First-principles data

compound & symmetry & case & functional & offset of occupied surface levels above the VB edge [eV] & direction-averaged surface stress (tensile positive) [N/m] \\
\hline
double perovskite Ba2MgUO6(100) surface & - & terminated by a half layer of Ba2O2 over MgUO4 & DFT-r2SCAN & 0.20 & 1.0 \\
(001) orthorhombic Na$_2$Li$_2$B$_2$O$_5$ surface & Cmcm & terminated by a half-occupied layer of NaO over B & DFT-r2SCAN & 0.26 & -1.0 \\
(110) pyrochlore Gd$_2$Ti$_2$O$_7$ surface & - & terminated by a half-occupied layer of GdTi over 2 O & DFT-r2SCAN & 0.21 & 1.2 \\
(010) monoclinic SrMn(SeO$_3$)$_2$ surface & P2$_1$/c & terminated by O over a half-occupied layer of Se, O and SrO & r2SCAN+U & 0.65 & -0.3 \\